First-principles data

When a P2₁3 PtAl(100)/Pnma BaCO₃(101) stack is calculated with r²SCAN+rVV10 (remark: this method failed a lab check: work of separation), the work of separation is 0.69 J/m².